| Crystal | Space group | Method | Largest atomic moment [μB] | Magnetisation [T] | Size of the spin polarisation at Fermi level [%] | Lead of parallel spins over the best other order [meV per magnetic atom] |
|---|---|---|---|---|---|---|
| FeRh3C | Pm-3m | r2SCAN | 3.68 | 0.00 | 0.0 | -21.6 |